{"formula": "Li₈TeO₃", "sg": "Pm3̄m", "xc": "DFT-LDA", "remark": "doubtful: it includes the strain energy of another functional's geometry", "mixing enthalpy with respect to Fm3̄m Li₂O and Fm3̄m Li₂Te [meV/atom]": 301.2}